crystal & space group & method & remark & result \\
\hline
Hf6ON2 & P-31m & DFT (r2SCAN) & - & unit-cell volume 138.3 Å³; number of atoms in the cell 9; volume per atom 15.37 Å³ \\
Ta3V2CN4 & P3m1 & r2SCAN+SOC & - & volume of the conventional unit cell 100.6 Å³; number of atoms in the cell 10 \\
Mg3HfZr2Ni3 & Amm2 & SevenNet-0 (machine-learned potential) & doubtful: it relaxed to a cell whose proportions differ from the given one's by over 8% & volume of the unit cell 313.4 Å³; number of formula units Z 2; volume per atom 17.41 Å³ \\
Ca2H3Cl & P-3m1 & SevenNet-0 (machine-learned potential) & - & unit cell volume 85.15 Å³; number of atoms in the cell 6 \\
CrF2 (chromium difluoride) & R-3 & r2SCAN+U+rVV10 & - & volume of the conventional unit cell (hexagonal axes, 27 atoms) 382.9 Å³; volume per atom 14.18 Å³ \\
Ga5AlP4As2 & P3m1 & GFN1-xTB (tight binding) & - & unit cell volume 286.3 Å³; number of formula units Z 1 \\
Hg4S2SeTe & I-42m & DFT-PBEsol & - & cell volume V (16 atoms) 456.3 Å³ \\
ZnAl4As4S & R3m & DFT (r2SCAN) & - & volume of the unit cell (hexagonal axes) 668.6 Å³; number of atoms in the cell 30 \\
AgGaTe2 (silver gallium ditelluride) & I-42d & DFT-PBEsol & - & volume of the unit cell (Z = 4) 476.1 Å³ \\
ZnTi5 & P-6m2 & WC & - & cell volume (Z = 1) 98.02 Å³ \\
C5FeS5 & C2/c & r2SCAN+rVV10 & - & conventional cell volume 987.9 Å³; number of formula units Z 4; volume per atom 22.45 Å³ \\
KZn4As3 & P4/mmm & hybrid DFT (HSE06) & - & volume of the unit cell 178.1 Å³; number of atoms in the cell 8 \\
Ti3InAl2 & P4/mmm & PET-MAD-S 1.6 (machine-learned potential) & - & volume of the conventional unit cell (6 atoms) 102.5 Å³ \\
LaScO3 (lanthanum scandium oxide) & I4/mcm & MACE-MPA-0+D3(BJ) (machine-learned potential) & - & volume of the unit cell 262.5 Å³; number of formula units Z 4 \\
Cu2ZnSnS4 & I-4 & DFT (r2SCAN) & - & cell volume V 317.2 Å³; number of atoms in the cell 16; volume per atom 19.82 Å³ \\
BeO & P42/mnm & DFT (r2SCAN) & - & volume of the conventional unit cell 56.88 Å³; number of formula units Z 4 \\
Pt6GeSi2 & P-62m & DFT-PBE & - & unit cell volume (9 atoms) 137.3 Å³; volume per atom 15.25 Å³ \\
YOs3B2 & P6/mmm & HSE12s & - & volume of the unit cell 78.53 Å³; number of atoms in the cell 6 \\
Ga2B2N3As & Pmm2 & PBE+D3(BJ) & - & unit cell volume (Z = 1) 92.19 Å³ \\
Mn2CoGe & F-43m & DFT (LDA) & - & volume of the conventional unit cell 175.4 Å³; number of atoms in the cell 16 \\
Gd2Co6Ni9Rh2 & R-3m & DFT-PBE & - & cell volume (hexagonal axes) 748.4 Å³; number of formula units Z 3; volume per atom 13.13 Å³ \\
CoS2O7 & C2 & r2SCAN+U & - & unit cell volume (Z = 2) 243.2 Å³ \\
Ag4SbBi & F-43m & PET-OMAD-S (machine-learned potential) & - & volume of the unit cell (24 atoms) 490.5 Å³; volume per atom 20.44 Å³ \\
WMoSe6 & Pmma & optB88-vdW & - & volume of the unit cell 546.2 Å³; number of atoms in the cell 16 \\
Ta6InSn & Pm-3 & DFT (r2SCAN) & - & unit cell volume (8 atoms) 148.7 Å³ \\
PdAuZn4 & C2/m & DFT (r2SCAN) & - & cell volume V 187.0 Å³; number of atoms in the cell 12 \\
Na2In2GeSe6 & Cc & r2SCAN+D3 & - & unit cell volume (44 atoms) 1247 Å³ \\
ScMg2Cu & I4/mmm & DFT (r2SCAN) & - & unit cell volume (16 atoms) 312.5 Å³ \\
Ba4Mn4CrO3(PO4)(P2O7)3 & P1 & r2SCAN+U & - & unit cell volume (44 atoms) 590.5 Å³ \\
MgMnTc2O6 & R3 & r2SCAN+U & - & volume of the conventional unit cell (hexagonal axes, 30 atoms) 324.9 Å³ \\
Pd3Ni3CuAu2In3 & P-1 & DFT (r2SCAN) & - & cell volume 181.3 Å³; number of formula units Z 1 \\
Sr2HfAlO6 & Fm-3m & DFT (LDA) & - & volume of the unit cell 473.7 Å³; number of atoms in the cell 40 \\